Computed values

At the DFT (PBEsol) level, FeTi2Si2 (C2/m, #12) shows a unit cell volume of 274.5 Å³, a number of atoms in the cell of 20 and a volume per atom of 13.72 Å³. According to DFT (PBEsol), ordered In0.8Al0.2Sb (I-4, #82) has a conventional cell volume of 668.4 Å³ and a number of atoms in the cell of 20.